Zn2SiO4-I
functional: r²SCANh
formation energy: -2.30 eV/atom
observed: formation enthalpy -379.8 kcal/mol (willemite, 298 K)

fcc Pt(100)/tetragonal CdZnTe2(001) [zincblende (100)] contact
functional: r²SCAN+rVV10 with HSE06 band edges
remark: this method failed a lab check: a barrier's change between two metals on one substrate
barrier height ΦBn: 1.01 eV
barrier height ΦBp: 0.524 eV

SrPbSn2Se4 (strontium lead tin selenide) (P2/m)
functional: r²SCAN+rVV10 shifted to the HSE06 gap
refractive index n for 589 nm light polarised at 54° to the c axis: 4.39
refractive index along the b axis at 589 nm: 4.43
589 nm refractive index along an indicatrix axis inclined at 35° to a: 4.76

hexagonal Hf(10-11)/cubic SrZrO3(110) contact
functional: r²SCAN+rVV10 with HSE06 band edges
remark: this method failed a lab check: a barrier's change between two metals on one substrate
barrier height ΦBn: 0.259 eV
barrier height ΦBp: 4.59 eV